{"formula": "cubic ScNiSb(110)/cubic La2Hf2O7(110)", "xc": "r²SCAN+rVV10", "work of separation [J/m²]": 0.967, "shortest distance across [Å]": 2.00, "interface dipole [eV]": 1.34}
{"formula": "TaNb2Sb3 (tantalum niobium antimonide)", "sg": "Imm2, no. 44", "case": "at a pressure of 1.5 GPa", "xc": "DFT-HSE06", "calculated band gap [eV]": 0.00}
{"formula": "SrNiRuO6 (strontium nickel ruthenium oxide)", "sg": "C2, no. 5", "case": "(001) surface plane, outermost layer half a plane of Sr, subsurface 3 O, from the bulk band edges", "xc": "r²SCAN+U", "surface electron affinity [eV]": 3.21}
{"formula": "Li8Ba3Ca3Si4N12", "sg": "C2/m", "xc": "DFT-r2SCAN", "electronic permittivity by r2SCAN": 5.29}
{"formula": "La5Sn2OSe", "sg": "P4/mmm, no. 123", "xc": "r²SCAN+rVV10", "states at the Fermi level per eV per atom of its element (La 5d)": 0.88, "states at the Fermi level per eV per atom of its element (La 4f)": 0.10, "states at the Fermi level per eV per atom of its element (Sn 5s)": 0.004, "states at the Fermi level per eV per atom of its element (Sn 5p)": 0.18, "states at the Fermi level per eV per atom of its element (O 2p)": 0.014, "states at the Fermi level per eV per atom of its element (Se 4p)": 0.031}
{"formula": "monoclinic wolframite-type CuWO4", "sg": "P2/c", "case": "(110) surface, ending in O over O, from the bulk band edges", "xc": "DFT-r2SCAN", "surface ionization energy [eV]": 7.73}
{"formula": "Ba2GaTaO6", "sg": "Fm-3m", "xc": "DFT-r2SCAN", "remark": "doubtful", "mean electron mass [electron masses]": 1.24}
{"formula": "non-crystalline Ti0.58Nb0.19Al0.14La0.09O1.98", "xc": "r²SCAN+rVV10", "remark": "a learned potential made the glass", "density [g/cm³]": 4.37}
{"formula": "Mn4OsIr2Ga", "sg": "Pmm2", "case": "(100) surface", "xc": "DFT-r2SCAN", "surface energy [J/m²]": 2.06}
{"formula": "NaBS2", "sg": "R-3c, no. 167", "case": "P replacing S (PS), crystallographic site 18e, x/a = 0.88, y/b = 0, z/c = 0.25", "xc": "r²SCAN with HSE06 band edges", "unpaired electrons (charge +1)": 0.00, "unpaired electrons (charge 0)": 1, "unpaired electrons (charge -1)": 0.00}
{"formula": "MoSeS/WTeS vdW heterojunction", "xc": "r²SCAN+rVV10 with HSE06 band edges", "electron barrier from the lower sheet into the upper [eV]": 0.0356}
{"formula": "Cs2Se2O5", "sg": "Cm", "xc": "r²SCAN+rVV10", "elastic constant (C46) [GPa]": 3.8}
{"formula": "orthorhombic CaB2O4(001) grown on cubic NdPdBi(110)", "xc": "r²SCAN+rVV10 with HSE06 band edges", "remark": "4f levels left out", "valence offset (film less substrate) [eV]": -4.57, "conduction offset (film less substrate) [eV]": 2.44}
{"formula": "LaNiSb", "sg": "P63/mmc", "case": "+3.6% biaxial strain in the (10-10) plane, other dimensions held", "xc": "WC", "density of states within about 0.2 eV of the Fermi level [states/eV per atom]": 0.575}
{"formula": "CoPd9Tl2As2", "sg": "Cmm2", "case": "double counting: fixed, bands: r2scan, kelvin: 600", "xc": "r²SCAN+DMFT at 600 K with a fixed double counting", "magnetic ions' share of the states at the poorer edge of the gap by DMFT, taken as 0 if there is no gap or a wide band sets it [%]": 0.00}
{"formula": "Hf3CoNi2", "sg": "P4/mmm", "xc": "DFT-r2SCAN", "net moment [μB per atom]": 0.13}